Q: What does HSE06 + spin-orbit coupling give for holes in BaAu2SnS4 in C2221?
A: The Seebeck coefficient at 600 K and a carrier concentration of 1e+18 cm⁻³ is 498 uV/K, the Seebeck coefficient at 600 K and a carrier concentration of 1e+19 cm⁻³ is 302 uV/K and the Seebeck coefficient at 600 K and a carrier concentration of 1e+20 cm⁻³ is 128 uV/K.

Q: What does DFT-r2SCAN give for ordered NaIn$_{0.75}$Al$_{0.25}$S$_{2}$ in #166?
A: The avg. Bader vol. (Na) is 9.2 Å^3, the avg. Bader vol. (In) is 14.8 Å^3, the avg. Bader vol. (Al) is 5.2 Å^3 and the avg. Bader vol. (S) is 29.7 Å^3.